First-principles data

According to PET-OMat-S (machine-learned potential), Co2Pt4AuPd (space group P4mm) (remark: without LO-TO splitting) has a highest-frequency Γ mode without LO–TO splitting of 237 cm-1.

At the PBEsol level, MgCd2PbSSe3 (space group Pm) (remark: without LO-TO splitting) shows a highest-frequency Γ mode without LO–TO splitting of 354 cm-1.

At the Stillinger-Weber (force field) level, Hg4SSeTe2 (space group I-42m) (+2.4% uniaxial strain along [110], other dimensions held) (remark: without LO-TO splitting) shows a highest-frequency Γ mode without LO–TO splitting of 318 cm-1.

According to r2SCAN, Ta2B (space group I4/mcm) (remark: has imaginary modes; without LO-TO splitting) has a highest-frequency Γ mode without LO–TO splitting of 571 cm-1.

According to r2SCAN, Ni2AuIn (space group P4/mmm) (remark: without LO-TO splitting) has a highest-frequency Γ mode without LO–TO splitting of 222 cm-1.

At the PET-OMat-S (machine-learned potential) level, La2PdNiCu (space group P21/m) (remark: without LO-TO splitting) shows a highest-frequency Γ mode without LO–TO splitting of 155 cm-1.

At the HSE06 level, NaMg2Cd2P3 (space group R-3m) (remark: without LO-TO splitting) shows a highest-frequency Γ mode without LO–TO splitting of 378 cm-1.

At the LDA level, ordered Mg0.75Cd0.25Se (space group P-4m2) (remark: without LO-TO splitting) shows a highest-frequency Γ mode without LO–TO splitting of 332 cm-1.

At the SevenNet-l3i5 (machine-learned potential) level, Ti3SiB (space group Cmcm) (remark: without LO-TO splitting) shows a highest-frequency Γ mode without LO–TO splitting of 633 cm-1.

At the PBEsol level, AuAlSnS4 (space group I-4) (on the lattice of AgAlSnS4) (remark: without LO-TO splitting) shows a highest-frequency Γ mode without LO–TO splitting of 435 cm-1.

At the PET-OMAD-S (machine-learned potential) level, Lu2ZrN3 (space group P-3m1) (remark: without LO-TO splitting) shows a highest-frequency Γ mode without LO–TO splitting of 612 cm-1.

At the SevenNet-0 (machine-learned potential) level, LaCdAsO (space group P4/nmm) (remark: without LO-TO splitting) shows a highest-frequency Γ mode without LO–TO splitting of 422 cm-1.